Calculated properties

Q: What does the Boltzmann equation for a metal (on r2SCAN's electron-phonon coupling, with PBEsol's spin-orbit correction) give for NaPt5Be4 (space group Pmmm, No. 47) (spin-orbit: if heavy)?
A: The phonon-limited electrical resistivity at 300 K (r2SCAN, including any spin-orbit correction) is 12.12 μΩ-cm, the minimum eigenvalue of the electron-phonon resistivity tensor ρe-ph at 300 K is 8.75 μΩ-cm, the maximum-to-minimum directional resistivity ratio is 5.40, the electron mean free path λ at 300 K (r2SCAN, with any SOC correction) is 11.2 nm, the τ_Drude (300 K, r2SCAN, SOC-corrected where applicable) is 12.7 fs and the electrical resistivity of a square nanowire 8 nm wide at 300 K (r2SCAN, with any SOC correction) is 17.4 μΩ-cm.